Simulation summary

RuRb₂I₆ (Fm3̄m, no. 225); OFR2 (remark: another spin order may be lower); net moment: 2.00 μB/formula unit